DFT results

trigonal IrRu₂O₆ in P3̄m1, no. 164, (0001) biaxial strain, ε = +0.8%
functional: PBEsol+DMFT
electronic heat capacity coefficient γ: 9.702 mJ/(mol K²)

tetragonal RuCo₄Ni₃ in P4/mmm, no. 123
functional: PBEsol+DMFT
electronic heat capacity coefficient γ: 105.44 mJ/(mol K²)

Y2ZnNi3 in R-3m
functional: PBEsol+DMFT
electronic heat capacity coefficient γ: 9.594 mJ/(mol K²)

SrCaCo8Sn4 in I422
functional: PBEsol+DMFT
electronic heat capacity coefficient γ: 152.9 mJ/(mol K²)

cubic Co₄ZrMg in F4̄3m, no. 216
functional: PBEsol+DMFT
electronic heat capacity coefficient γ: 33.096 mJ/(mol K²)

tetragonal Al₄Cu₂PtCo in P4mm, no. 99
functional: PBEsol+DMFT
electronic heat capacity coefficient γ: 13.888 mJ/(mol K²)

tetragonal Rh₂BaGe₂ in I4/mmm, no. 139, at the lattice parameters of BaAg₂Ge₂
functional: PBEsol+DMFT
electronic heat capacity coefficient γ: 11.285 mJ/(mol K²)

MoSi2-type Ti2Pd in I4/mmm
functional: PBEsol+DMFT
electronic heat capacity coefficient γ: 5.136 mJ/(mol K²)

trigonal MoSiO₂ in P3m1, no. 156, at 2 gigapascals
functional: PBEsol+DMFT
electronic heat capacity coefficient γ: 3.228 mJ/(mol K²)

Hf2CrIr in P4/mmm
functional: PBEsol+DMFT
electronic heat capacity coefficient γ: 11.812 mJ/(mol K²)

cubic GaCo₂Ge in Fm3̄m, no. 225, uniaxial strain ∥ [111]: +2.25%
functional: PBEsol+DMFT
electronic heat capacity coefficient γ: 26.768 mJ/(mol K²)

PdV2Se6 in C2/m
functional: PBEsol+DMFT
electronic heat capacity coefficient γ: 27.567 mJ/(mol K²)

tetragonal Au₄Nb in I4/m, no. 87, -2.4% [001] uniaxial strain, lateral dimensions fixed
functional: PBEsol+DMFT
electronic heat capacity coefficient γ: 15.970 mJ/(mol K²)

rhombohedral Ga₃NiZrHf in R3m, no. 160
functional: PBEsol+DMFT
electronic heat capacity coefficient γ: 12.072 mJ/(mol K²)

SrCuTeO6 in P-31c, +2.4% biaxial strain in the (0001) plane
functional: PBEsol+DMFT
electronic heat capacity coefficient γ: 12.654 mJ/(mol K²)

Nb3In in P4/mmm
functional: PBEsol+DMFT
electronic heat capacity coefficient γ: 6.440 mJ/(mol K²)

Ti2InAl in P4/mmm
functional: PBEsol+DMFT
electronic heat capacity coefficient γ: 11.576 mJ/(mol K²)

tetragonal Mn₂PdCoFe₄ in I4/mmm, no. 139
functional: PBEsol+DMFT
electronic heat capacity coefficient γ: 81.52 mJ/(mol K²)

monoclinic NbSe₃ in P2₁/m, no. 11
functional: PBEsol+DMFT
electronic heat capacity coefficient γ: 3.512 mJ/(mol K²)

hexagonal PdCuCo₁₀ in P6̄m2, no. 187, (1,1) superlattice
functional: PBEsol+DMFT
electronic heat capacity coefficient γ: 150.8 mJ/(mol K²)

tetragonal ordered Sr₀.₅Ca₀.₅CuO₂ in I4/mmm, no. 139
functional: PBEsol+DMFT
electronic heat capacity coefficient γ: 3.428 mJ/(mol K²)

orthorhombic AlFe₃Ge₂ in Cmmm, no. 65
functional: PBEsol+DMFT
electronic heat capacity coefficient γ: 120.24 mJ/(mol K²)

trigonal NbTaHf in P3m1, no. 156
functional: PBEsol+DMFT
electronic heat capacity coefficient γ: 9.399 mJ/(mol K²)

tetragonal Ni₈P in I4/mmm, no. 139
functional: PBEsol+DMFT
electronic heat capacity coefficient γ: 67.464 mJ/(mol K²)

NiPS in P21/c, (010) surface, 8.2 Å film
functional: PBEsol+DMFT
electronic heat capacity coefficient γ: 3.852 mJ/(mol K²)

cubic Fe₃Ta in Pm3̄m, no. 221
functional: PBEsol+DMFT
electronic heat capacity coefficient γ: 36.392 mJ/(mol K²)

tetragonal Ru₂LaAsP in I4mm, no. 107
functional: PBEsol+DMFT
electronic heat capacity coefficient γ: 5.655 mJ/(mol K²)

trigonal Ru₂BaO₆ in P3̄1m, no. 162
functional: PBEsol+DMFT
electronic heat capacity coefficient γ: 10.890 mJ/(mol K²)

NiCoGe, thin (101̄0)-oriented layer, ca. 11 Å thick, in the ordered crystal's own setting, outermost Co sites occupied by Ir
functional: PBEsol+DMFT
electronic heat capacity coefficient γ: 8.976 mJ/(mol K²)

monoclinic SnCo₂Y₂ in P2/m, no. 10
functional: PBEsol+DMFT
electronic heat capacity coefficient γ: 25.620 mJ/(mol K²)

orthorhombic BiCoS in Pmn2₁, no. 31
functional: PBEsol+DMFT
electronic heat capacity coefficient γ: 3.177 mJ/(mol K²)

cubic NiPt₇ in Fm3̄m, no. 225, (001) biaxial strain, ε = +1%
functional: PBEsol+DMFT
electronic heat capacity coefficient γ: 31.984 mJ/(mol K²)